DFT results

Compound  Symmetry  System  Theory  Remark  Surface energy γ [J m-2]
TlLuF6  R-3  (01-12) surface  DFT-r2SCAN  -  0.6
AuAg2Sn (100)  I-4m2  8.6 Å film  DFT-HSE06  doubtful: it includes the strain energy of another functional's geometry  0.7
hexagonal NiTe (10-11)  -  -  DFT-r2SCAN  -  0.3
CdCo2F6 (11-20)  P-31m  10.3 Å film  MACE-MPA-0 (machine-learned potential)  -  0.5
AuSn3Sb  P21/c  (010) surface, 6.7 Å film  DFT-PBEsol  -  0.4
BaSiSb2 (211)  I-42d  -  r²SCAN+rVV10  -  0.6
V3Mo2B6 (151)  Cmmm  -  DFT-r2SCAN  -  3.1
wolframite-type MnMoO4 (11-1)  -  -  r²SCAN+U  -  0.7
SrCaSi (001)  Pnma  top layer Sr, then Si  DFT-r2SCAN  -  0.7
HfVP (100)  Pnma  top layer P, then V  DFT-r2SCAN  -  2.5
α-Ti3AlC2 (0001)  -  -  DFT-r2SCAN  -  2.1
NbN (11-20)  P-62m  -  DFT-r2SCAN  -  2.8
CuZn7Sn8As16 (100)  I-4  -  DFT-r2SCAN  -  0.7
Ba2Sr2Hf3Nb4O15  P21/c  (011) surface  DFT-r2SCAN  -  1.3
Ca2Cu3Zn (10-10)  P6_3/mmc  13.8 Å film  MACE-MPA-0 (machine-learned potential)  -  0.6
FeIr3Zn2 (010)  Cmmm  6.3 Å film  DFT-HSE06  doubtful: it includes the strain energy of another functional's geometry  2.4
CoIr3 (110)  Pm-3m  -  DFT-r2SCAN  -  2.7
ordered Hg0.8Cd0.2Se (130)  I-4  -  DFT-r2SCAN  -  0.3
TiV2Ru (110)  F-43m  10.6 Å film  DFT-HSE06  doubtful: it includes the strain energy of another functional's geometry  2.6
Nb15MoO41  C2  (10-1) surface, ending in O over Nb (out of NbO2), O, O (out of NbO), Nb (out of NbO), O, O (out of NbO), O, Nb (out of NbO), O, 2 O (out of NbO2) and Nb  DFT-r2SCAN  -  0.8
CsCl-type YRh (211)  -  -  DFT-r2SCAN  -  1.5
chalcocyanite (CuSO4)  -  (010) face, top layer half a plane of O, then half a plane of SO2, half a plane of O and Cu  DFT-r2SCAN  -  0.6
α-Zr2O(PO4)2 (001)  -  top layer ZrO3, then OP  DFT-r2SCAN  -  0.8
LaCu4P3 (103)  P4/nmm  -  DFT-r2SCAN  -  0.9
Sb3Se2  C2/m  (111) surface  r²SCAN+rVV10  perhaps lowered by a distortion  0.3
PtAg8 (001)  I4/mmm  4.0 Å film  PET-OMAD-S (machine-learned potential)  -  1.3
Hf4C3O  Cmmm  (010) surface  DFT-r2SCAN  -  1.8
Hf3C2O (001)  C2/m  -  DFT-PBEsol  -  2.1
Ti2Re (10-10)  P-3m1  -  DFT-r2SCAN  -  2.6
NaAlTe2 (110)  I4/mcm  -  DFT-r2SCAN  -  0.1
ScW3B4 (013)  Amm2  -  DFT-r2SCAN  -  2.9
YCuSe2 (11-20)  P3m1  6.1 Å film  PET-OMat-S (machine-learned potential)  -  0.6